| Crystal | Symmetry | Theory | Result |
|---|---|---|---|
| Y2TiRuSi2 | P-4m2 | r2SCAN | EFG tensor eigenvalue Vzz for Y -2.27 ×10²¹ V/m²; EFG asymmetry (Y) 0.56; EFG tensor eigenvalue Vzz for Ti 1.43 ×10²¹ V/m²; EFG asymmetry (Ti) 0.00; absolute value of eQV_zz/h at the titanium nucleus 8.53 MHz; highest pure quadrupole resonance frequency of titanium 1.83 MHz |
| Fe2PdPt4Cu | P4mm | r2SCAN | EFG tensor eigenvalue Vzz for Pd -1.15 ×10²¹ V/m²; EFG asymmetry (Pd) 0.00; absolute value of eQV_zz/h at the palladium nucleus 18.3 MHz; highest pure quadrupole resonance frequency of palladium 5.49 MHz; EFG tensor eigenvalue Vzz for Cu -0.65 ×10²¹ V/m²; EFG asymmetry (Cu) 0.00 |
| YPd6Zn6 | Immm | r2SCAN | EFG tensor eigenvalue Vzz for Y 2.79 ×10²¹ V/m²; EFG asymmetry (Y) 0.03 |
| Pb2Cu(BO3)2 | P21/c | r2SCAN+U | EFG tensor eigenvalue Vzz for B 2.63 ×10²¹ V/m²; EFG asymmetry (B) 0.10; absolute value of eQV_zz/h at the boron nucleus 2.59 MHz; highest pure quadrupole resonance frequency of boron 1.30 MHz |
| Rb6(AsF6)F6 | R-3 | r2SCAN | EFG tensor eigenvalue Vzz for Rb 2.36 ×10²¹ V/m²; EFG asymmetry (Rb) 0.12; absolute value of eQV_zz/h at the rubidium nucleus 7.61 MHz; highest pure quadrupole resonance frequency of rubidium 3.82 MHz; EFG tensor eigenvalue Vzz for As 0.20 ×10²¹ V/m²; EFG asymmetry (As) 0.00 |
| BaLaPt2As2 | P-3m1 | r2SCAN | EFG tensor eigenvalue Vzz for Ba -7.97 ×10²¹ V/m²; EFG asymmetry (Ba) 0.00; absolute value of eQV_zz/h at the barium nucleus 45.5 MHz; highest pure quadrupole resonance frequency of barium 22.7 MHz; EFG tensor eigenvalue Vzz for La -1.94 ×10²¹ V/m²; EFG asymmetry (La) 0.00 |
| TlTiVCl6 | C2/c | r2SCAN+U+rVV10 | EFG tensor eigenvalue Vzz for Tl -6.42 ×10²¹ V/m²; EFG asymmetry (Tl) 0.24; EFG tensor eigenvalue Vzz for Ti 8.89 ×10²¹ V/m²; EFG asymmetry (Ti) 0.15; absolute value of eQV_zz/h at the titanium nucleus 53.1 MHz; highest pure quadrupole resonance frequency of titanium 11.4 MHz |
| LaZrZn4 | P6/mmm | r2SCAN | EFG tensor eigenvalue Vzz for La -14.4 ×10²¹ V/m²; EFG asymmetry (La) 0.00; absolute value of eQV_zz/h at the lanthanum nucleus 71.7 MHz; highest pure quadrupole resonance frequency of lanthanum 15.4 MHz; EFG tensor eigenvalue Vzz for Zr -1.79 ×10²¹ V/m²; EFG asymmetry (Zr) 0.00 |
| La2MgAlN | P4/mmm | r2SCAN | EFG tensor eigenvalue Vzz for N 4.14 ×10²¹ V/m²; EFG asymmetry (N) 0.00; absolute value of eQV_zz/h at the nitrogen nucleus 2.05 MHz; highest pure quadrupole resonance frequency of nitrogen 1.54 MHz |
| CsRb2SbI6 | R3 | r2SCAN+rVV10 | EFG tensor eigenvalue Vzz for Cs 3.78 ×10²¹ V/m²; EFG asymmetry (Cs) 0.00; absolute value of eQV_zz/h at the cesium nucleus 0.313 MHz; highest pure quadrupole resonance frequency of cesium 0.067 MHz; EFG tensor eigenvalue Vzz for Sb -0.25 ×10²¹ V/m²; EFG asymmetry (Sb) 0.00 |
| HgIr2S4 | Fd-3m | r2SCAN | EFG tensor eigenvalue Vzz for S 1.06 ×10²¹ V/m²; EFG asymmetry (S) 0.00; absolute value of eQV_zz/h at the sulfur nucleus 1.77 MHz; highest pure quadrupole resonance frequency of sulfur 0.885 MHz |
| V2RhPt8 | C2/m | r2SCAN | EFG tensor eigenvalue Vzz for V -1.37 ×10²¹ V/m²; absolute value of eQV_zz/h at the vanadium nucleus 1.72 MHz; highest pure quadrupole resonance frequency of vanadium 0.364 MHz; EFG tensor eigenvalue Vzz for Rh 1.63 ×10²¹ V/m²; EFG asymmetry (Rh) 1 |
| AgZnCo2F8 | Cmmm | r2SCAN+U | EFG tensor eigenvalue Vzz for Ag 22.4 ×10²¹ V/m²; EFG asymmetry (Ag) 0.24; EFG tensor eigenvalue Vzz for Zn -0.71 ×10²¹ V/m²; EFG asymmetry (Zn) 0.65; absolute value of eQV_zz/h at the zinc nucleus 2.09 MHz; highest pure quadrupole resonance frequency of zinc 0.585 MHz |
| Sr3In4Ga2 | C2/m | r2SCAN | EFG tensor eigenvalue Vzz for Ga 3.14 ×10²¹ V/m²; EFG asymmetry (Ga) 0.59; absolute value of eQV_zz/h at the gallium nucleus 13.0 MHz; highest pure quadrupole resonance frequency of gallium 6.86 MHz |
| A15 V3Ga | Pm-3n | r2SCAN | EFG tensor eigenvalue Vzz for V -1.40 ×10²¹ V/m²; EFG asymmetry (V) 0.52; absolute value of eQV_zz/h at the vanadium nucleus 1.76 MHz; highest pure quadrupole resonance frequency of vanadium 0.366 MHz; EFG tensor eigenvalue Vzz for Ga 1.04 ×10²¹ V/m²; EFG asymmetry (Ga) 0.00 |
| Y2NiAs | Amm2 | r2SCAN | EFG tensor eigenvalue Vzz for Ni 1.87 ×10²¹ V/m²; EFG asymmetry (Ni) 0.80; absolute value of eQV_zz/h at the nickel nucleus 7.34 MHz; highest pure quadrupole resonance frequency of nickel 4.04 MHz; EFG tensor eigenvalue Vzz for As -5.45 ×10²¹ V/m²; EFG asymmetry (As) 0.02 |
| MnVF4 | Cmmm | r2SCAN+U | EFG tensor eigenvalue Vzz for Mn 2.20 ×10²¹ V/m²; EFG asymmetry (Mn) 0.38; absolute value of eQV_zz/h at the manganese nucleus 17.6 MHz; highest pure quadrupole resonance frequency of manganese 5.14 MHz; EFG tensor eigenvalue Vzz for V 1.62 ×10²¹ V/m²; EFG asymmetry (V) 0.59 |
| Cu2ZnSiS4 | Pmn21 | r2SCAN | EFG tensor eigenvalue Vzz for Cu -1.68 ×10²¹ V/m²; EFG asymmetry (Cu) 0.88; absolute value of eQV_zz/h at the copper nucleus 8.95 MHz; highest pure quadrupole resonance frequency of copper 5.02 MHz; EFG tensor eigenvalue Vzz for Zn 1.48 ×10²¹ V/m²; EFG asymmetry (Zn) 0.42 |
| HfTi4N4 | I4/m | r2SCAN | EFG tensor eigenvalue Vzz for Hf 32.6 ×10²¹ V/m²; EFG asymmetry (Hf) 0.00; absolute value of eQV_zz/h at the hafnium nucleus 2655 MHz; highest pure quadrupole resonance frequency of hafnium 569 MHz; EFG tensor eigenvalue Vzz for Ti -0.99 ×10²¹ V/m²; EFG asymmetry (Ti) 0.60 |
| Ta3Ru | Cmcm | r2SCAN | EFG tensor eigenvalue Vzz for Ru -4.51 ×10²¹ V/m²; EFG asymmetry (Ru) 0.08; absolute value of eQV_zz/h at the ruthenium nucleus 50.1 MHz; highest pure quadrupole resonance frequency of ruthenium 15.0 MHz |
| Pt2HfSn | Cmcm | r2SCAN | EFG tensor eigenvalue Vzz for Sn 12.9 ×10²¹ V/m²; EFG asymmetry (Sn) 0.80 |
| LaRhCuZn | R3m | r2SCAN | EFG tensor eigenvalue Vzz for La -10.6 ×10²¹ V/m²; EFG asymmetry (La) 0.00; absolute value of eQV_zz/h at the lanthanum nucleus 52.8 MHz; highest pure quadrupole resonance frequency of lanthanum 11.3 MHz; EFG tensor eigenvalue Vzz for Rh 8.69 ×10²¹ V/m²; EFG asymmetry (Rh) 0.00 |
| Ag2HgSiSe2S2 | Fmm2 | r2SCAN | EFG tensor eigenvalue Vzz for Ag 5.51 ×10²¹ V/m²; EFG asymmetry (Ag) 0.51; EFG tensor eigenvalue Vzz for Si 1.13 ×10²¹ V/m²; EFG tensor eigenvalue Vzz for Se -25.8 ×10²¹ V/m²; EFG asymmetry (Se) 0.78 |
| VMoPt4 | Pmmm | r2SCAN | EFG tensor eigenvalue Vzz for V 3.35 ×10²¹ V/m²; EFG asymmetry (V) 0.27; absolute value of eQV_zz/h at the vanadium nucleus 4.21 MHz; highest pure quadrupole resonance frequency of vanadium 0.895 MHz; EFG tensor eigenvalue Vzz for Mo -2.59 ×10²¹ V/m² |